Q: What does PBEsol+DMFT give for Zr2Ru3PdSi3 [Amm2]?
A: The electronic heat capacity coefficient γ is 17.613 mJ/(mol K²).

Q: What does r2SCAN meta-GGA give for BaGa2SiO6 [C2/c]?
A: The isochoric heat capacity (50 K) is 38 J/(mol K), the isochoric heat capacity (100 K) is 84 J/(mol K), the isochoric heat capacity (200 K) is 146 J/(mol K), the isochoric heat capacity (298 K) is 181 J/(mol K), the isochoric heat capacity (600 K) is 225 J/(mol K) and the isochoric heat capacity (1000 K) is 239 J/(mol K).

Task: estimate the r²SCAN+rVV10 result for amorphous Al75Hf25 oxynitride with 12% N (remark: a learned potential made the glass).
Answer: vibrational entropy at 300 K 1.78 k_B per atom and zero-point energy 85.0 meV/atom

Task: estimate the PBEsol+DMFT result for Lu5FeAg4 [P4/mmm].
Answer: electronic heat capacity coefficient γ 23.11 mJ/(mol K²)